Ca₆As₃O₂ (I4/mmm) | r2SCAN | interband part of Im ε(ω) at a photon energy of 3 eV 1.7 | interband part of Im ε(ω) at a photon energy of 5 eV 6.1
SrLaRh₂N₂ (P-4m2) | r2SCAN | interband part of Im ε(ω) at a photon energy of 0.5 eV 23 | interband part of Im ε(ω) at a photon energy of 0.75 eV 16 | interband part of Im ε(ω) at a photon energy of 1 eV 12 | interband part of Im ε(ω) at a photon energy of 1.25 eV 9.0 | interband part of Im ε(ω) at a photon energy of 1.5 eV 8.0 | interband part of Im ε(ω) at a photon energy of 2 eV 8.2
NaTlN (C2/m) | r2SCAN | interband part of Im ε(ω) at a photon energy of 0.5 eV 57 | interband part of Im ε(ω) at a photon energy of 0.75 eV 29 | interband part of Im ε(ω) at a photon energy of 1 eV 26 | interband part of Im ε(ω) at a photon energy of 1.25 eV 25 | interband part of Im ε(ω) at a photon energy of 1.5 eV 20 | interband part of Im ε(ω) at a photon energy of 2 eV 10
DyCu₂Ge₂ (I4/mmm) | r2SCAN | interband part of Im ε(ω) at a photon energy of 0.5 eV 24 | interband part of Im ε(ω) at a photon energy of 0.75 eV 23 | interband part of Im ε(ω) at a photon energy of 1 eV 28 | interband part of Im ε(ω) at a photon energy of 1.25 eV 27 | interband part of Im ε(ω) at a photon energy of 1.5 eV 28 | interband part of Im ε(ω) at a photon energy of 2 eV 15
InSn₄Te₅ (Immm) | r²SCAN+rVV10 | interband part of Im ε(ω) at a photon energy of 0.5 eV 61 | interband part of Im ε(ω) at a photon energy of 0.75 eV 25 | interband part of Im ε(ω) at a photon energy of 1 eV 22 | interband part of Im ε(ω) at a photon energy of 1.25 eV 38 | interband part of Im ε(ω) at a photon energy of 1.5 eV 44 | interband part of Im ε(ω) at a photon energy of 2 eV 46
Ba₂MgAu₃Ge₄ (P-4m2) | r2SCAN | interband part of Im ε(ω) at a photon energy of 3 eV 12 | interband part of Im ε(ω) at a photon energy of 5 eV 6.5
Nb₆InAl (Pm-3) | r2SCAN | interband part of Im ε(ω) at a photon energy of 3 eV 20 | interband part of Im ε(ω) at a photon energy of 5 eV 10
SrRhPdSnSb (P4/nmm) | r2SCAN | interband part of Im ε(ω) at a photon energy of 0.5 eV 44 | interband part of Im ε(ω) at a photon energy of 0.75 eV 30 | interband part of Im ε(ω) at a photon energy of 1 eV 21 | interband part of Im ε(ω) at a photon energy of 1.25 eV 16 | interband part of Im ε(ω) at a photon energy of 1.5 eV 14 | interband part of Im ε(ω) at a photon energy of 2 eV 8.5
Cu₅Al (P-62m) | r2SCAN | interband part of Im ε(ω) at a photon energy of 3 eV 6.6 | interband part of Im ε(ω) at a photon energy of 5 eV 6.5
L10 MnGa (P4/mmm) | r2SCAN | interband part of Im ε(ω) at a photon energy of 0.5 eV 38 | interband part of Im ε(ω) at a photon energy of 0.75 eV 50 | interband part of Im ε(ω) at a photon energy of 1 eV 39 | interband part of Im ε(ω) at a photon energy of 1.25 eV 28 | interband part of Im ε(ω) at a photon energy of 1.5 eV 21 | interband part of Im ε(ω) at a photon energy of 2 eV 17
MgAu₆Ge (I4/mmm) | r2SCAN | interband part of Im ε(ω) at a photon energy of 3 eV 11 | interband part of Im ε(ω) at a photon energy of 5 eV 5.3
Y2Ni3Si (P63/mmc) | r2SCAN | interband part of Im ε(ω) at a photon energy of 3 eV 15 | interband part of Im ε(ω) at a photon energy of 5 eV 7.3